{"compound": "corundum-type vanadium trioxide", "method": "SOGGA11", "remark": "other calculations of this phase find no net moment", "magnetic moment [μB per formula unit]": 2.30}
{"compound": "Co5Ni", "space_group": "Cmmm, orthorhombic", "method": "r²SCAN", "magnetic moment per formula unit [μB]": 9.95}